Formula  Symmetry  Theory  Remark  Result
Ca2PBr  R-3m  MACE-MPA-0 (machine-learned potential)  -  cell volume (hexagonal axes) 339.5 Å³; number of atoms in the cell 12; volume per atom 28.29 Å³
orthorhombic La4Mg2NiAl3  Immm  r2SCAN  -  volume of the unit cell 1086 Å³; number of formula units Z 4
orthorhombic GeZrO3  Amm2  PBE  -  unit cell volume (10 atoms) 145.4 Å³
tetragonal BeCuAgSiS4  I-4  BEEF-vdW  -  conventional cell volume (Z = 2) 295.7 Å³
triclinic La2CrReO8  P-1  r2SCAN  -  cell volume V 159.2 Å³; number of atoms in the cell 12; volume per atom 13.27 Å³
tetragonal Be15CdSn16P32  P-4  r2SCAN  -  cell volume 1295 Å³; number of atoms in the cell 64
orthorhombic BaCaCdS3  Cmcm  r2SCAN  -  cell volume V (24 atoms) 625.5 Å³; volume per atom 26.06 Å³
V2MnCo  P4/mmm  vdW-DF-cx  -  unit cell volume (Z = 1) 46.53 Å³; volume per atom 11.63 Å³
orthorhombic Y5RuSi2  Pbam  r2SCAN  -  unit cell volume 394.4 Å³; number of formula units Z 2
rhombohedral Ag3TeF  R3  SevenNet-0 (machine-learned potential)  -  volume of the conventional unit cell (hexagonal axes, Z = 3) 332.2 Å³
tetragonal NaMn2As2  I4/mmm  r2SCAN  -  cell volume V (10 atoms) 199.0 Å³; volume per atom 19.90 Å³
orthorhombic ZrSiO4  Cmmm  LDA  -  unit cell volume (Z = 2) 120.7 Å³
tetragonal BaCo2N2  I4/mcm  r2SCAN  -  volume of the conventional unit cell (20 atoms) 328.4 Å³
VW4Bi  P4/nmm  r2SCAN  -  volume of the unit cell 217.0 Å³; number of atoms in the cell 12
cubic Cs2CuInCl6  Fm-3m  HSEsol  -  volume of the conventional unit cell (Z = 4) 1038 Å³
rhombohedral VWN2  R-3m  PBEsol  doubtful  unit cell volume (hexagonal axes, 12 atoms) 111.0 Å³; volume per atom 9.251 Å³
monoclinic Ti5Mn3Ge4  C2/m  r2SCAN  doubtful  cell volume (Z = 2) 365.1 Å³
CoIn(BO3)2  R-3  r²SCAN+U  -  cell volume (hexagonal axes) 273.3 Å³; number of formula units Z 3
BaAg2GeSi  I4mm  vdW-DF2  -  unit cell volume (Z = 2) 257.3 Å³
monoclinic ZnHfTa2O8  P2  MACE-MPA-0 (machine-learned potential)  -  cell volume (12 atoms) 143.5 Å³; volume per atom 11.96 Å³
Ni7CuSi4  P-62m  r2SCAN  -  conventional cell volume (Z = 3) 390.2 Å³
monoclinic CuTiSbS4  C2/m  r²SCAN+rVV10  -  unit cell volume (28 atoms) 632.8 Å³; volume per atom 22.60 Å³
trigonal KLiMgTe2  P3m1  PET-OMAD-S+D3(BJ) (machine-learned potential)  -  volume of the conventional unit cell 143.7 Å³; number of atoms in the cell 5
rhombohedral SrFeTi(PO4)3  R3c  r²SCAN+U  -  unit-cell volume (hexagonal axes, 108 atoms) 1419 Å³; volume per atom 13.14 Å³
monoclinic SnGe4SSe4  C2/m  PBEsol  -  unit cell volume 439.8 Å³; number of atoms in the cell 20; volume per atom 21.99 Å³
tetragonal YGa2AlN4  P-42m  PBEsol  -  volume of the conventional unit cell 100.9 Å³; number of atoms in the cell 8
rhombohedral Pb3CdS2Se2  R3m  PET-OMAD-S (machine-learned potential)  -  unit cell volume (hexagonal axes) 609.6 Å³; number of atoms in the cell 24
monoclinic In2Sb2AlP5  Cm  PBEsol  -  unit cell volume (20 atoms) 494.3 Å³; volume per atom 24.72 Å³
monoclinic InGa5P6  Cm  PET-MAD-S 1.6 (machine-learned potential)  -  cell volume V 506.0 Å³; number of atoms in the cell 24
SnGa2O4  Ama2  PBEsol  -  unit cell volume 414.2 Å³; number of formula units Z 4
Cd2Al2Te4Se  P-3m1  vdW-DF-cx  -  unit-cell volume 269.3 Å³; number of formula units Z 1
trigonal BaYCu2Pb2  P-3m1  PBEsol  -  unit cell volume 153.0 Å³; number of atoms in the cell 6